DFT results

| Compound | Symmetry | Case | Theory | Remark | Result | experimental value |
|---|---|---|---|---|---|---|
| C6H6LiNO4 | P21/c | - | r2SCAN+rVV10 shifted to the HSE06 gap | - | onset of direct absorption at 1 per μm 3.95 eV; computed onset above band gap 0.13 eV; onset of direct absorption at 10 per μm 4.02 eV; direct absorption at 589 nm 0.00 per μm; efficiency of an ideal solar cell 0.5 μm thick by direct absorption 0.0 % | - |
| half-Heusler MnIrSb | F-43m | - | DFT-r2SCAN | - | reflectance (450 nm) 47 %; reflectance (550 nm) 38 %; reflectance (633 nm) 41 %; reflectance (650 nm) 41 % | - |
| Rb₂NaAlP₂ | Ibam | - | r2SCAN+rVV10 | - | distance to the next valence band 0.23 eV | - |
| rhombohedral LaSb₅O₁₂(101̄4)/cubic Lu₂Ti₂O₇(110) interface | - | - | r2SCAN+rVV10 with HSE06 band edges | - | valence offset (film less substrate) -0.53 eV; conduction offset (film less substrate) -0.10 eV | - |
| Cs₂TlZn₂F₇ | I4/mmm | - | DFT-r2SCAN | - | mean Bader charge (Cs) 0.90 e; mean Bader charge (Tl) 0.89 e; mean Bader charge (Zn) 1.51 e; mean Bader charge (F) -0.82 e | - |
| Ba₂CaBi₂ | Cmc2₁ | V_Bi, under growth conditions most conducive to the defect, on the 4a site at (0, 0.18, 0.74) | r2SCAN+rVV10 with HSE06 band edges | - | formation energy with Fermi level in mid gap 1.30 eV | - |
| BaIr₂PdGa₄ | R3̄m | V_Ga× (10-fold site), 32-atom simulation cell, with respect to the elemental phases | DFT-HSE06 | doubtful: it includes the strain energy of another functional's geometry | formation energy 1.5 eV | - |
| film of rhombohedral RbSmO₂(101̄4) on cubic ZnS(110) | - | - | r2SCAN+rVV10 | - | work of separation 0.684 J/m²; shortest distance across 1.94 Å; interface dipole -2.74 eV | - |
| Ba₆SbAs₂I₃ | C2/m | - | r2SCAN+rVV10 | - | quadrupole coupling size (As) 22.6 MHz; highest NQR line (As) 11.3 MHz | - |
| UPu4O10 | I4/m | - | DFT-r2SCAN | - | magnetisation 1.06 T; spin polarisation at Fermi level 100 % | - |
| KCuPuS₃ | Cmcm | - | DFT-HSE06 | - | computed band gap 1.3 eV | - |
| Fr₂AgCmF₆ | Fm3̄m | - | DFT-r2SCAN | - | net moment 7 μB per formula unit; magnetisation 0.39 T | - |
| Sn₅AsSe₄ | I4/m | - | r2SCAN+rVV10 | - | elastic constant (C16) 20.0 GPa | - |
| LiCaYBr6 | P-31c | Ca on Li's site | r2SCAN+rVV10 with HSE06 band edges | further charges may be stable | transition level above valence band (+1/0) 4.17 eV; transition level below conduction band (+1/0) 1.05 eV | - |
| ordered CuGaS₀.₅Te₁.₅ | C2 | under +1.8% shear between [100] and [010] | DFT-r2SCAN | - | lowest optical phonon at the zone centre (negative if imaginary) 63.30 cm⁻¹ | - |
| LiAlSiO4·H2O | Pna21 | electrons | r2SCAN + spin-orbit coupling | - | Seebeck coefficient at 300 K (doping 1e+18 per cm³) -408 μV/K; Seebeck coefficient at 300 K (doping 1e+19 per cm³) -217 μV/K; Seebeck coefficient at 300 K (doping 1e+20 per cm³) -70 μV/K | - |
| RbAlBiH | R3m | - | DFT-r2SCAN | - | density 4.603 g/cm³; mean distance to the nearest neighbour 2.242 Å; lattice constant a 4.493 Å; lattice constant c 19.96 Å; mean distance from the Al site to its first shell of neighbours 1.658 Å | - |
| 2D heterostructure Bi₂Te₂Se/GaS | - | - | r2SCAN+rVV10 with HSE06 band edges | - | electron barrier from the lower sheet into the upper -1.47 eV | - |
| boron monosulfide | R3m | - | HSE06+D3 | - | computed band gap 2.8 eV | BS (rhombohedral (r-BS), R-3m): optical gap 3.1 eV (powder, absorption onset at 400 nm, p-type, UV-vis absorption) |
| manganese phosphorus trisulfide | R3̄ | - | r2SCAN+rVV10 | - | distance to the next valence band of its spin 0.00 eV | - |
| CsTi₂Cl₇ | P2/c | - | DFT-HSE06 | - | electronic permittivity 3.24; refractive index 1.80; birefringence 0.074; reflectance below the gap 0.082; electronic polarisability 26.4 Å³ per formula unit | - |
| Ca₉CdO₁₀ | C2/m | F_O, crystallographic position 8j, x/a = 0.25, y/b = 0.1, z/c = 0.25 | DFT-HSE06 | further charges may be stable | transition level above valence band (+1/-1) 4.45 eV; transition level below conduction band (+1/-1) 0.64 eV | - |
| PbLa₂Br₂ | R3̄m | - | r2SCAN + spin-orbit coupling | - | valence spin splitting 0.00 meV; valence spin splitting coefficient α 0.00 eV Å; conduction spin splitting 0.00 meV; conduction spin splitting coefficient α 0.00 eV Å | - |
| LaY₃ | Cmmm | - | DFT-r2SCAN | - | elastic constant (C11) 63.0 GPa; elastic constant (C12) 22.6 GPa; elastic constant (C22) 42.7 GPa; elastic constant (C23) 22.5 GPa; elastic constant (C33) 61.6 GPa | - |
| Ca₆MgIn | I4/mmm | - | DFT-r2SCAN | - | shear modulus 14.1 GPa; Young's modulus 35.0 GPa; Poisson ratio 0.25; density 2.18 g/cm³; hydrostatic bulk modulus 22.9 GPa; universal anisotropy index 2.3 | - |
| Cs₂GeS₄ | C2/m | - | r2SCAN + spin-orbit coupling | - | valence spin splitting 0.00 meV; valence spin splitting coefficient α 0.00 eV Å; conduction spin splitting 0.00 meV; conduction spin splitting coefficient α 0.00 eV Å | - |
| Rb₄ThMo₄O₁₆ | C2/c | - | DFT-HSE06 | - | computed band gap 5.2 eV | - |
| ZrMnRh₄Zn₂ | P4/mmm | - | DFT-r2SCAN | - | formation energy -0.7 eV/atom | - |
| filled skutterudite CeOs₄P₁₂ | - | 300 K | DFT-r2SCAN | - | median free path (heat carriers) 150 nm; median speed (heat carriers) 3.5 km/s; median lifetime (heat carriers) 46 ps | - |
| CaLaInGa | F-43m | - | DFT-r2SCAN | - | states at the Fermi level per eV per atom of its element (Ca 3d) 0.43; states at the Fermi level per eV per atom of its element (La 5d) 0.67; states at the Fermi level per eV per atom of its element (La 4f) 0.17; states at the Fermi level per eV per atom of its element (In 5s) 0.045; states at the Fermi level per eV per atom of its element (In 5p) 0.54; states at the Fermi level per eV per atom of its element (Ga 4s) 0.059 | - |
| orthorhombic perovskite LaTmO₃ | - | Mg_Tm | DD-RSH-CAM | 4f levels left out | transition level above valence band (+1/-1) 1.82 eV; transition level below conduction band (+1/-1) 5.93 eV | - |
| NaCl-type TbN(100)/rhombohedral Ga₇Te₁₀(011̄2) interface | - | - | r2SCAN+rVV10 with HSE06 band edges | 4f levels left out | valence offset (film less substrate) -0.51 eV; conduction offset (film less substrate) -1.26 eV | - |